formula, space group, functional, result, observed
Zr5Ge4, "P41212, No. 92", "r²SCAN, harmonic", "vibrational entropy at 298 K by r2SCAN 285.3 J/(mol K); highest phonon at Γ without the LO shift by r2SCAN 278 cm⁻¹; most imaginary phonon (negative, or 0 if there is none) by r2SCAN 0 cm⁻¹; lowest optical phonon at Γ (negative if imaginary) by r2SCAN 67 cm⁻¹; mean phonon frequency by r2SCAN 173 cm⁻¹; zero-point energy by r2SCAN 32.2 meV per atom", -
Ni3Ge2, "R-3m, No. 166", "r²SCAN, harmonic", "vibrational entropy at 298 K by r2SCAN 151.0 J/(mol K); highest phonon at Γ without the LO shift by r2SCAN 353 cm⁻¹; most imaginary phonon (negative, or 0 if there is none) by r2SCAN 0 cm⁻¹; lowest optical phonon at Γ (negative if imaginary) by r2SCAN 89 cm⁻¹; mean phonon frequency by r2SCAN 188 cm⁻¹; zero-point energy by r2SCAN 34.9 meV per atom", -
4H-Ag, P63/mmc, "r²SCAN, harmonic", "vibrational entropy at 298 K by r2SCAN 43.4 J/(mol K); highest phonon at Γ without the LO shift by r2SCAN 164 cm⁻¹; most imaginary phonon (negative, or 0 if there is none) by r2SCAN 0 cm⁻¹; lowest optical phonon at Γ (negative if imaginary) by r2SCAN 48 cm⁻¹; mean phonon frequency by r2SCAN 106 cm⁻¹; zero-point energy by r2SCAN 19.7 meV per atom", "Ag (fcc, Fm-3m): standard entropy 10.2 cal/(mol K)"
Ni2ZnSi2, "P-3m1, No. 164", "r²SCAN, harmonic", "vibrational entropy at 298 K by r2SCAN 129.5 J/(mol K); highest phonon at Γ without the LO shift by r2SCAN 431 cm⁻¹; most imaginary phonon (negative, or 0 if there is none) by r2SCAN 0 cm⁻¹; lowest optical phonon at Γ (negative if imaginary) by r2SCAN 134 cm⁻¹; mean phonon frequency by r2SCAN 232 cm⁻¹; zero-point energy by r2SCAN 43.1 meV per atom", -
Sr4AuZn3, "P4/mmm, No. 123", "r²SCAN, harmonic", "vibrational entropy at 298 K by r2SCAN 392.0 J/(mol K); highest phonon at Γ without the LO shift by r2SCAN 126 cm⁻¹; most imaginary phonon (negative, or 0 if there is none) by r2SCAN 0 cm⁻¹; lowest optical phonon at Γ (negative if imaginary) by r2SCAN 40 cm⁻¹; mean phonon frequency by r2SCAN 85 cm⁻¹; zero-point energy by r2SCAN 15.8 meV per atom", -
CuSn2Sb3, "Cc, No. 9", "r²SCAN, harmonic", "vibrational entropy at 298 K by r2SCAN 252.6 J/(mol K); highest phonon at Γ without the LO shift by r2SCAN 206 cm⁻¹; most imaginary phonon (negative, or 0 if there is none) by r2SCAN 0 cm⁻¹; lowest optical phonon at Γ (negative if imaginary) by r2SCAN 37 cm⁻¹; mean phonon frequency by r2SCAN 123 cm⁻¹; zero-point energy by r2SCAN 22.9 meV per atom", -
Y5N, "R-3m, No. 166", "r²SCAN, harmonic", "vibrational entropy at 298 K by r2SCAN 213.0 J/(mol K); highest phonon at Γ without the LO shift by r2SCAN 367 cm⁻¹; most imaginary phonon (negative, or 0 if there is none) by r2SCAN 0 cm⁻¹; lowest optical phonon at Γ (negative if imaginary) by r2SCAN 32 cm⁻¹; mean phonon frequency by r2SCAN 161 cm⁻¹; zero-point energy by r2SCAN 30.0 meV per atom", -
VS, "P63/mmc, No. 194", "harmonic phonons (r²SCAN, with PBEsol+U's Born charges)", "vibrational entropy at 298 K by r2SCAN 48.4 J/(mol K); harmonic heat capacity at 298 K by r2SCAN 44.2 J/(mol K); most imaginary phonon (negative, or 0 if there is none) by r2SCAN 0 cm⁻¹; mean phonon frequency by r2SCAN 243 cm⁻¹; zero-point energy by r2SCAN 45.2 meV per atom; top of the phonon spectrum by r2SCAN 372 cm⁻¹", "standard entropy 60.7 J/(mol K) (B8, 298 K)"
α-BaZn2As2, Pnma, "r²SCAN, harmonic", "vibrational entropy at 298 K by r2SCAN 195.5 J/(mol K); highest phonon at Γ without the LO shift by r2SCAN 225 cm⁻¹; most imaginary phonon (negative, or 0 if there is none) by r2SCAN 0 cm⁻¹; lowest optical phonon at Γ (negative if imaginary) by r2SCAN 50 cm⁻¹; mean phonon frequency by r2SCAN 132 cm⁻¹; zero-point energy by r2SCAN 24.5 meV per atom", -
Ga2AlN3, "Imm2, No. 44", "r²SCAN, harmonic", "vibrational entropy at 298 K by r2SCAN 83.4 J/(mol K); highest phonon at Γ without the LO shift by r2SCAN 714 cm⁻¹; most imaginary phonon (negative, or 0 if there is none) by r2SCAN 0 cm⁻¹; lowest optical phonon at Γ (negative if imaginary) by r2SCAN 180 cm⁻¹; mean phonon frequency by r2SCAN 458 cm⁻¹; zero-point energy by r2SCAN 85.2 meV per atom", -
CrMnB3, Cmcm, "r²SCAN, harmonic", "vibrational entropy at 298 K by r2SCAN 62.0 J/(mol K); highest phonon at Γ without the LO shift by r2SCAN 952 cm⁻¹; most imaginary phonon (negative, or 0 if there is none) by r2SCAN 0 cm⁻¹; lowest optical phonon at Γ (negative if imaginary) by r2SCAN 179 cm⁻¹; mean phonon frequency by r2SCAN 486 cm⁻¹; zero-point energy by r2SCAN 90.4 meV per atom", -
NiTaO4, "I41md, No. 109", "harmonic phonons (r²SCAN, with PBEsol+U's Born charges)", "vibrational entropy at 298 K by r2SCAN 108.6 J/(mol K); harmonic heat capacity at 298 K by r2SCAN 112.2 J/(mol K); highest phonon at Γ without the LO shift by r2SCAN 847 cm⁻¹; most imaginary phonon (negative, or 0 if there is none) by r2SCAN 0 cm⁻¹; lowest optical phonon at Γ (negative if imaginary) by r2SCAN 109 cm⁻¹; mean phonon frequency by r2SCAN 374 cm⁻¹", -